- TaCo2Cu (Fm-3m): HSE06 hybrid DFT lowest zone-centre optic mode frequency (negative when imaginary) 186.2 cm-1
- Sr2Pt2Al (Immm): r2SCAN meta-GGA first-neighbor distance r(Pt–Al) 2.55 Å, first-neighbor distance r(Sr–Pt) 3.19 Å
- CuZr2Ge4 (No. 63): r2SCAN with spin–orbit coupling (remark: The undoped crystal's own electrons and holes change the coefficient by 10 μV/K or more up to 10²¹ per cm³ at 300 K, up to 10²¹ at 600 K and up to 10²¹ at 900 K, and the second set's often at heavier doping and lower temperature too. Those values hang on the overlap, and on giving electrons and holes the same relaxation time) relaxation-time-normalized electrical conductivity of the undoped crystal parallel to the a axis at 300 K 310 ×10¹⁸ per Ω m s, relaxation-time-normalized electrical conductivity of the undoped crystal parallel to the a axis at 600 K 300 ×10¹⁸ per Ω m s, relaxation-time-normalized electrical conductivity of the undoped crystal parallel to the a axis at 900 K 290 ×10¹⁸ per Ω m s, relaxation-time-normalized electrical conductivity of the undoped crystal parallel to the b axis at 300 K 100 ×10¹⁸ per Ω m s, relaxation-time-normalized electrical conductivity of the undoped crystal parallel to the b axis at 600 K 92 ×10¹⁸ per Ω m s, relaxation-time-normalized electrical conductivity of the undoped crystal parallel to the b axis at 900 K 85 ×10¹⁸ per Ω m s
- HfSc3Rb3Se8 (No. 166), temperature: 300 K: r2SCAN+rVV10 phonon frequency below which 50% of the heat is carried for a grain size of 100 nm 49 cm-1, phonon frequency below which 90% of the heat is carried for a grain size of 100 nm 208 cm-1
- CuMgOF2 (P1): r2SCAN meta-GGA mass density 4.31 g/cc, energy relative to competing phases 38 meV/atom, cohesive energy of the solid 4.61 eV/atom
- Ga6NbZr (No. 123): r2SCAN meta-GGA net magnetization 0.00 μB per atom
- Ni4CaB (No. 191): r2SCAN meta-GGA vibrational contribution to the free energy at 50 K 45 meV/atom, vibrational contribution to the free energy at 100 K 43 meV/atom, vibrational contribution to the free energy at 200 K 30 meV/atom, vibrational contribution to the free energy at 298 K 7 meV/atom, vibrational contribution to the free energy at 600 K -104 meV/atom, vibrational contribution to the free energy at 1000 K -308 meV/atom
- AuPd2Ba (No. 166), (10-10) face, 8.0-Å-thick slab: optB88-vdW workfunction 3.89 eV
- CdBaSbF (No. 129), 121Sb Mössbauer resonance: r2SCAN+rVV10 Sb isomer shift δ (vs. InSb) 0.51 mm/s, Sb quadrupole interaction eQV_zz -1.37 mm/s, EFG V_zz (Sb) 3.11 ×10²¹ V/m², EFG asymmetry parameter η at the Sb site 0.00
- Ni4YAs (No. 65): r2SCAN meta-GGA R at λ = 450 nm 48 %, R at λ = 550 nm 55 %, R at λ = 633 nm 61 %, R at λ = 650 nm 62 %
- CeMnCl6 (C2/m): r2SCAN with spin–orbit coupling magnetic anisotropy constant K 0.13 MJ/m³, magnetic anisotropy ΔE 0.18 meV per magnetic atom, magnetic anisotropy field H_K 1.2 T, magnetic hardness parameter 1.49, upper bound on (BH)_max 15 kJ/m³, spin-only saturation magnetization μ₀M_s 0.27 T
- normal spinel SnMg2O4, temperature: 600 K: r2SCAN meta-GGA κ_lat 13 W/mK, lattice contribution to thermal conductivity in the isotopically pure limit 13 W/mK, lattice thermal conductivity κ_L for 100 nm grains 8.0 W/mK, lattice thermal diffusivity α_L 3.8 mm²/s, isochoric heat capacity Cv 3.39 MJ/(m³ K), heat-capacity-weighted phonon–phonon linewidth in per cent of frequency 2.9